Simulation summary

With r²SCAN+rVV10, we obtain for Al₃CoMg₂O₈ (01-12) (space group R-3m, rhombohedral) (remark: from the mean of two faces 0.4 eV apart) a surface semilocal ionisation energy of 5.50 eV and a surface semilocal electron affinity of 3.28 eV.
Calculations on AuBa₄Pt₃ (space group Pmm2, orthorhombic) with DFT-r2SCAN yield a colour CIELAB (L*) of 72, a colour CIELAB (a*) of -1, a colour CIELAB (b*) of -1 and a colour CIELAB (C*) of 2.
Calculations on SiSn₂Ta₅ (space group I4/mcm, tetragonal) with DFT-r2SCAN yield a unscreened plasma energy of free electrons of 3.21 eV, a least unscreened plasma energy over polarisations of 2.79 eV, a lowest plasmon of 19.92 eV, a sunlight absorbed by an opaque piece of 44 %, a daylight through a 10 nm film of 21 % and a width of hyperbolic range of 0.00 eV.
With DFT-r2SCAN, we obtain for Ga and Te on each other's sites in BiGaTeO6 (space group P312) (charge: 0) an energy to exchange two nearby atoms of 1.92 eV.
Calculations on C₁₃H₁₂ClNO (space group P-1, triclinic) with r²SCAN+rVV10 yield an electron density of states mass of 4.2 m_e, an effective density of conduction states at 300 K of 2.2e+20 per cm³, a distance to the next conduction band of 0.02 eV, a hole mass of 4.7 m_e, a hole density of states mass of 6.7 m_e and an effective density of valence states at 300 K of 4.4e+20 per cm³.
Calculations on La3BiThO4Te (space group P4mm) with DFT-HSE06 yield a calculated band gap of 1.0 eV.
Calculations on Hf₃N₂ (space group P6₃mc, hexagonal) with r²SCAN+rVV10 yield an elongation of the equilibrium shape of 1.13, a flatness of the equilibrium shape of 1, a share of the equilibrium shape on its main form of face of 41 %, a mean surface energy of the equilibrium shape of 2.468 J/m², a formation energy of a 5 nm particle of -1.365 eV per atom and a sphericity of the equilibrium shape of 0.95.
Calculations on NaNd(SO₄)₂·H₂O (space group P3₁21, trigonal) with DFT-r2SCAN yield an electron mass (in the ab plane) of 0.61 m_e and an electron mass (along c) of 0.56 m_e.
With DFT-r2SCAN, we obtain for Cu₃Sn (space group P6₃/mmc, hexagonal) ((0001) in-plane biaxial strain of -2%) a lattice constant a of 5.426 Å, a lattice constant c of 4.332 Å, a density of 9.304 g/cm³, a mean distance to the nearest neighbour of 2.593 Å, a shortest distance from Cu to its first shell of neighbours of 2.552 Å and a longest distance from Cu to its first shell of neighbours of 2.873 Å. Experiment gives unstrained Cu3Sn (orthorhombic Cu3Ti type, Pmmn) a density of 8.9 g/cm³.
Calculations on Dy₂O₅V (space group P2₁/c, monoclinic) with r²SCAN+U (remark: 4f levels left out) yield an energy above hull of 41 meV/atom, a density of 7.05 g/cm³ and a net moment without 4f moments of 0.00 μB per formula unit.
Calculations on AtHRa (space group P4/nmm, tetragonal) with r²SCAN+rVV10 yield an energy above hull of 0.0 meV/atom, a density of 7.49 g/cm³ and a formation energy with spin-orbit coupling of -1.191 eV/atom.
Calculations on CaMgNaSbTe (space group P3m1, trigonal) with DFT-r2SCAN yield a volume of 30 Å³/atom.
With DFT-r2SCAN, we obtain for AsCsF₆K₂ (space group P2₁/c, monoclinic) a volume of 20 Å³/atom.
With DFT-r2SCAN, we obtain for a (110)-oriented film of Hf₂RhZn (thickness of about 9 Å, with substitution of the outermost Rh by Cu) a work function of 4.3 eV.
With DFT-r2SCAN, we obtain for AlNi₈ (space group I4/mmm, tetragonal) a field gradient Vzz (Al) of 0.07 ×10²¹ V/m², a field gradient's asymmetry (Al) of 0.00, a quadrupole coupling size (Al) of 0.231 MHz and a highest NQR line (Al) of 0.069 MHz.
With r²SCAN+U, we obtain for cubic rubidium hexafluoromanganate(IV) a mean phonon frequency (Rb) of 79 cm-1, a mean phonon frequency (Mn) of 384 cm-1 and a mean phonon frequency (F) of 301 cm-1.